Simulation summary

When tetragonal YPO4(100)/cubic Si(111) is calculated with r2SCAN+rVV10, the minimum distance across the interface d_min is 1.85 Å.
We ran r2SCAN+rVV10 on cubic C(110)/trigonal HfS2(0001) and found that its minimum distance across the interface d_min is 1.87 Å.
We ran r2SCAN+rVV10 on Fm-3m Al(100) on R-3 CaSnF6(11-20), fit 3 and found that its minimum distance across the interface d_min is 1.72 Å and its interface dipole Δ is 0.540 eV.
We ran r2SCAN+rVV10 on Fm-3m Pt(111) on P6/mmm Li3N(11-20), fit 3 and found that its minimum distance across the interface d_min is 2.10 Å and its interface dipole Δ is 2.26 eV.
We ran r2SCAN+rVV10 on orthorhombic PtGe2(010)/hexagonal InGaO3(11-20) and found that its minimum distance across the interface d_min is 1.86 Å and its interface dipole Δ is 0.842 eV.
We ran r2SCAN+rVV10 on Fd-3m ZnGa2O4(100) on C2/m Al2O3(100) and found that its minimum distance across the interface d_min is 1.91 Å and its interface dipole Δ is 0.695 eV.
We ran r2SCAN+rVV10 on MAX-phase Ti2AlN(0001)/hexagonal AlN(0001)A, lattice match 3 and found that its minimum distance across the interface d_min is 1.98 Å and its interface dipole Δ is -0.220 eV.
When Fm-3m Al(111) on Cmc21 Zn2PN3(100) is calculated with r2SCAN+rVV10, the minimum distance across the interface d_min is 1.97 Å and the interface dipole Δ is 0.776 eV.
We ran r2SCAN+rVV10 on α-W(110)/orthorhombic BaCu2Se2(001) and found that its minimum distance across the interface d_min is 2.54 Å and its interface dipole Δ is 0.00809 eV.
When cubic V3Sn(100)/ferroelectric orthorhombic ZrO2(100) is calculated with r2SCAN+rVV10, the minimum distance across the interface d_min is 1.92 Å and the interface dipole Δ is -0.512 eV.
When cubic Nb3Pt(100)/anti-PbCl2-type Cs2S(100) is calculated with r2SCAN+rVV10, the minimum distance across the interface d_min is 2.56 Å and the interface dipole Δ is 4.12 eV.
When tetragonal TiAlN2(001) [rock salt (100)]/trigonal CaMg2N2(0001) is calculated with r2SCAN+rVV10, the minimum distance across the interface d_min is 2.03 Å and the interface dipole Δ is 1.84 eV.
When orthorhombic Nb5B6(010)/cubic PbSe(110) is calculated with r2SCAN+rVV10, the minimum distance across the interface d_min is 2.66 Å.
When orthorhombic TiGe2(010)/orthorhombic Si2N2O(010) is calculated with r2SCAN+rVV10, the minimum distance across the interface d_min is 2.01 Å and the interface dipole Δ is -0.72 eV.
When C49 ZrSi2(010)/cubic PbSe(110) is calculated with r2SCAN+rVV10, the minimum distance across the interface d_min is 2.65 Å.
When tetragonal YB4(001)/rhombohedral AgScO2(01-12) is calculated with r2SCAN+rVV10, the minimum distance across the interface d_min is 2.20 Å and the interface dipole Δ is -0.587 eV.